Computed values

When full-Heusler VFe<sub>2</sub>Si is calculated with WC (remark: other calculations of this phase find no net moment), the net magnetic moment per formula unit is 0.79 μB.

We ran r2SCAN+U+rVV10 on NaBiCoCl<sub>6</sub> in #163 and found that its net magnetic moment per formula unit is 0.00 μB.

We ran DFT-PBE on half-Heusler MnNiSb in F-43m and found that its total spin moment per formula unit is 4.00 μB.

We ran r2SCAN+rVV10 on ZrTeS in #156 and found that its magnetic moment is 0.00 μB/formula unit.